Calculated properties

When Na2CdGeS4 (I-4) is calculated with r2SCAN+rVV10 shifted to the HSE06 gap, the direct absorption onset at α = 1 μm⁻¹ is 3.50 eV, the theoretical blueshift of the absorption onset from the bandgap is 0.09 eV, the direct absorption onset at α = 10 μm⁻¹ is 4.14 eV, the linear absorption coefficient (direct transitions, 589 nm) is 0.00 per μm and the theoretical maximum power conversion efficiency of a 0.5 μm thick solar cell from direct absorption is 1.2 %. When indium orthovanadate (InVO4) (I41/amd, no. 141) is calculated with r2SCAN shifted to the HSE06 gap, the direct absorption onset at α = 1 μm⁻¹ is 4.35 eV, the theoretical blueshift of the absorption onset from the bandgap is 0.19 eV, the direct absorption onset at α = 10 μm⁻¹ is 4.69 eV, the linear absorption coefficient (direct transitions, 589 nm) is 0.00 per μm and the theoretical maximum power conversion efficiency of a 0.5 μm thick solar cell from direct absorption is 0.0 %. When Bi2PbK7B15O30 (R32, no. 155) is calculated with r2SCAN shifted to the HSE06 gap with spin–orbit coupling, the direct absorption onset at α = 1 μm⁻¹ is 4.54 eV, the theoretical blueshift of the absorption onset from the bandgap is 0.59 eV, the direct absorption onset at α = 10 μm⁻¹ is 4.73 eV, the linear absorption coefficient (direct transitions, 589 nm) is 0.00 per μm and the theoretical maximum power conversion efficiency of a 0.5 μm thick solar cell from direct absorption is 0.0 %. We ran r2SCAN shifted to the HSE06 gap on potassium tetrahydridozincate (K2ZnH4) (Pnma, no. 62) and found that its direct absorption onset at α = 1 μm⁻¹ is 5.50 eV, its theoretical blueshift of the absorption onset from the bandgap is 0.24 eV, its direct absorption onset at α = 10 μm⁻¹ is 5.74 eV, its linear absorption coefficient (direct transitions, 589 nm) is 0.00 per μm and its theoretical maximum power conversion efficiency of a 0.5 μm thick solar cell from direct absorption is 0.0 %. When C9H16N2O7S (P21, no. 4) is calculated with r2SCAN+rVV10 shifted to the HSE06 gap, the direct absorption onset at α = 1 μm⁻¹ is 5.09 eV, the theoretical blueshift of the absorption onset from the bandgap is 0.18 eV, the direct absorption onset at α = 10 μm⁻¹ is 5.09 eV, the linear absorption coefficient (direct transitions, 589 nm) is 0.00 per μm and the theoretical maximum power conversion efficiency of a 0.5 μm thick solar cell from direct absorption is 0.0 %. When FeNiKF6 (P312, no. 149) is calculated with r2SCAN+U shifted to the HSE06 gap, the direct absorption onset at α = 1 μm⁻¹ is 4.81 eV, the theoretical blueshift of the absorption onset from the bandgap is 0.43 eV, the direct absorption onset at α = 10 μm⁻¹ is 4.92 eV, the linear absorption coefficient (direct transitions, 589 nm) is 0.00 per μm and the theoretical maximum power conversion efficiency of a 0.5 μm thick solar cell from direct absorption is 0.0 %. When Ca2InCl5 (Cmcm) is calculated with r2SCAN+rVV10 shifted to the HSE06 gap, the direct absorption onset at α = 1 μm⁻¹ is 4.83 eV, the theoretical blueshift of the absorption onset from the bandgap is 0.44 eV, the direct absorption onset at α = 10 μm⁻¹ is 4.89 eV, the linear absorption coefficient (direct transitions, 589 nm) is 0.00 per μm and the theoretical maximum power conversion efficiency of a 0.5 μm thick solar cell from direct absorption is 0.0 %. We ran r2SCAN shifted to the HSE06 gap on NZP-type SrTi4P6O24 and found that its direct absorption onset at α = 1 μm⁻¹ is 4.69 eV, its theoretical blueshift of the absorption onset from the bandgap is 0.01 eV, its direct absorption onset at α = 10 μm⁻¹ is 4.73 eV, its linear absorption coefficient (direct transitions, 589 nm) is 0.00 per μm and its theoretical maximum power conversion efficiency of a 0.5 μm thick solar cell from direct absorption is 0.0 %. We ran r2SCAN+U+rVV10 shifted to the HSE06 gap on MnNi2Cl6 (C2/m, no. 12) and found that its direct absorption onset at α = 1 μm⁻¹ is 4.59 eV, its theoretical blueshift of the absorption onset from the bandgap is 0.90 eV, its direct absorption onset at α = 10 μm⁻¹ is 4.75 eV, its linear absorption coefficient (direct transitions, 589 nm) is 0.00 per μm and its theoretical maximum power conversion efficiency of a 0.5 μm thick solar cell from direct absorption is 0.0 %. When ZnBi2F12 (P-1, no. 2) is calculated with r2SCAN+rVV10 shifted to the HSE06 gap, the direct absorption onset at α = 1 μm⁻¹ is 4.51 eV, the theoretical blueshift of the absorption onset from the bandgap is 0.21 eV, the direct absorption onset at α = 10 μm⁻¹ is 4.90 eV, the linear absorption coefficient (direct transitions, 589 nm) is 0.00 per μm and the theoretical maximum power conversion efficiency of a 0.5 μm thick solar cell from direct absorption is 0.0 %. When La2ScTaO7 (Imma) is calculated with r2SCAN shifted to the HSE06 gap, the direct absorption onset at α = 1 μm⁻¹ is 5.25 eV, the theoretical blueshift of the absorption onset from the bandgap is 0.18 eV, the direct absorption onset at α = 10 μm⁻¹ is 5.88 eV, the linear absorption coefficient (direct transitions, 589 nm) is 0.00 per μm and the theoretical maximum power conversion efficiency of a 0.5 μm thick solar cell from direct absorption is 0.0 %. When strontium selenate (SrSeO4) (I41/a, no. 88) is calculated with r2SCAN shifted to the HSE06 gap, the direct absorption onset at α = 1 μm⁻¹ is 6.05 eV, the theoretical blueshift of the absorption onset from the bandgap is 0.18 eV, the direct absorption onset at α = 10 μm⁻¹ is 6.83 eV, the linear absorption coefficient (direct transitions, 589 nm) is 0.00 per μm and the theoretical maximum power conversion efficiency of a 0.5 μm thick solar cell from direct absorption is 0.0 %. When Cr2Ti4O11 (P-1) is calculated with r2SCAN+U shifted to the HSE06 gap, the direct absorption onset at α = 1 μm⁻¹ is 3.06 eV, the theoretical blueshift of the absorption onset from the bandgap is 0.22 eV, the direct absorption onset at α = 10 μm⁻¹ is 3.74 eV, the linear absorption coefficient (direct transitions, 589 nm) is 0.00 per μm and the theoretical maximum power conversion efficiency of a 0.5 μm thick solar cell from direct absorption is 4.1 %. When Ba5O13P3 (P63/m, no. 176) is calculated with r2SCAN shifted to the HSE06 gap, the direct absorption onset at α = 1 μm⁻¹ is 3.21 eV, the theoretical blueshift of the absorption onset from the bandgap is 0.11 eV, the direct absorption onset at α = 10 μm⁻¹ is 8.34 eV, the linear absorption coefficient (direct transitions, 589 nm) is 0.00 per μm and the theoretical maximum power conversion efficiency of a 0.5 μm thick solar cell from direct absorption is 2.4 %. We ran r2SCAN+rVV10 shifted to the HSE06 gap on C14H8Cl2N4 (P21/c, no. 14) and found that its direct absorption onset at α = 1 μm⁻¹ is 2.95 eV, its theoretical blueshift of the absorption onset from the bandgap is 0.00 eV, its direct absorption onset at α = 10 μm⁻¹ is 3.85 eV, its linear absorption coefficient (direct transitions, 589 nm) is 0.00 per μm and its theoretical maximum power conversion efficiency of a 0.5 μm thick solar cell from direct absorption is 3.3 %. We ran r2SCAN+U shifted to the HSE06 gap on Cs2CrCl5·4H2O (C2/c, no. 15) and found that its direct absorption onset at α = 1 μm⁻¹ is 5.11 eV, its theoretical blueshift of the absorption onset from the bandgap is 0.44 eV, its linear absorption coefficient (direct transitions, 589 nm) is 0.00 per μm and its theoretical maximum power conversion efficiency of a 0.5 μm thick solar cell from direct absorption is 0.0 %. When CeNa9Si4S12 (C2, no. 5) is calculated with r2SCAN shifted to the HSE06 gap, the direct absorption onset at α = 1 μm⁻¹ is 4.65 eV, the theoretical blueshift of the absorption onset from the bandgap is 1.15 eV, the direct absorption onset at α = 10 μm⁻¹ is 5.98 eV, the linear absorption coefficient (direct transitions, 589 nm) is 0.00 per μm and the theoretical maximum power conversion efficiency of a 0.5 μm thick solar cell from direct absorption is 0.0 %. When Co5RhO8 (R-3m) is calculated with r2SCAN+U shifted to the HSE06 gap, the direct absorption onset at α = 1 μm⁻¹ is 3.12 eV, the theoretical blueshift of the absorption onset from the bandgap is 0.10 eV, the direct absorption onset at α = 10 μm⁻¹ is 3.45 eV, the linear absorption coefficient (direct transitions, 589 nm) is 0.00 per μm and the theoretical maximum power conversion efficiency of a 0.5 μm thick solar cell from direct absorption is 3.3 %. When AlPO4 (Ima2) is calculated with r2SCAN shifted to the HSE06 gap, the direct absorption onset at α = 1 μm⁻¹ is 8.96 eV, the theoretical blueshift of the absorption onset from the bandgap is 1.54 eV, the direct absorption onset at α = 10 μm⁻¹ is 9.55 eV, the linear absorption coefficient (direct transitions, 589 nm) is 0.00 per μm and the theoretical maximum power conversion efficiency of a 0.5 μm thick solar cell from direct absorption is 0.0 %. We ran r2SCAN shifted to the HSE06 gap on ZrLaO2N (Pnma, no. 62) and found that its direct absorption onset at α = 1 μm⁻¹ is 3.05 eV, its theoretical blueshift of the absorption onset from the bandgap is 0.21 eV, its direct absorption onset at α = 10 μm⁻¹ is 3.78 eV, its linear absorption coefficient (direct transitions, 589 nm) is 0.00 per μm and its theoretical maximum power conversion efficiency of a 0.5 μm thick solar cell from direct absorption is 4.3 %. When NbLa3O4S3 (Pna21, no. 33) is calculated with r2SCAN shifted to the HSE06 gap, the direct absorption onset at α = 1 μm⁻¹ is 3.61 eV, the theoretical blueshift of the absorption onset from the bandgap is 0.04 eV, the direct absorption onset at α = 10 μm⁻¹ is 3.73 eV, the linear absorption coefficient (direct transitions, 589 nm) is 0.00 per μm and the theoretical maximum power conversion efficiency of a 0.5 μm thick solar cell from direct absorption is 0.9 %. We ran r2SCAN+rVV10 shifted to the HSE06 gap on C5H4ClNO3S (P21/c, no. 14) and found that its direct absorption onset at α = 1 μm⁻¹ is 4.47 eV, its theoretical blueshift of the absorption onset from the bandgap is 0.19 eV, its direct absorption onset at α = 10 μm⁻¹ is 5.03 eV, its linear absorption coefficient (direct transitions, 589 nm) is 0.00 per μm and its theoretical maximum power conversion efficiency of a 0.5 μm thick solar cell from direct absorption is 0.0 %. We ran r2SCAN+U shifted to the HSE06 gap on VNaK2OF5 (I4mm, no. 107) and found that its direct absorption onset at α = 1 μm⁻¹ is 6.52 eV, its theoretical blueshift of the absorption onset from the bandgap is 2.34 eV, its direct absorption onset at α = 10 μm⁻¹ is 6.56 eV, its linear absorption coefficient (direct transitions, 589 nm) is 0.00 per μm and its theoretical maximum power conversion efficiency of a 0.5 μm thick solar cell from direct absorption is 0.0 %. When K2CuSe2O6 (C2/m, no. 12) is calculated with r2SCAN shifted to the HSE06 gap, the direct absorption onset at α = 1 μm⁻¹ is 4.13 eV, the theoretical blueshift of the absorption onset from the bandgap is 0.09 eV, the direct absorption onset at α = 10 μm⁻¹ is 4.14 eV, the linear absorption coefficient (direct transitions, 589 nm) is 0.00 per μm and the theoretical maximum power conversion efficiency of a 0.5 μm thick solar cell from direct absorption is 0.0 %.